Computed values

EAM (force field) gives TaWCo3Cu (R3m) a volume of the unit cell (hexagonal axes) of 234.0 Å³, a number of formula units Z of 3 and a volume per atom of 13.00 Å³.
DFT-r2SCAN predicts that tetragonal yttrium niobate (I4_1/a) has a volume of the unit cell of 296.8 Å³, a number of atoms in the cell of 24 and a volume per atom of 12.36 Å³.
HSE06+D3(BJ) predicts that Hf3N2 (hafnium nitride) (C2/m) has a volume of the unit cell of 134.7 Å³ and a number of atoms in the cell of 10.
SevenNet-0 (machine-learned potential) gives intermetallic MnRh3Ga2 (P-3m1) a volume of the unit cell of 84.66 Å³ and a number of atoms in the cell of 6.
DFT-PBEsol predicts that ScInN2 (scandium indium nitride) (P3m1) has a volume of the unit cell of 58.80 Å³, a number of formula units Z of 1 and a volume per atom of 14.70 Å³.
r²SCAN0 gives Sn4As3 (R-3m) a volume of the unit cell (hexagonal axes) of 532.8 Å³, a number of atoms in the cell of 21 and a volume per atom of 25.37 Å³.
rMS-RPBEl predicts that KRb2YI6 (potassium rubidium yttrium iodide) (R-3) has a volume of the unit cell (hexagonal axes, Z = 3) of 1677 Å³.
PET-MAD-S 1.6 (machine-learned potential) gives intermetallic Zr2NbV2Re (C2/m) a volume of the unit cell (Z = 2) of 213.4 Å³.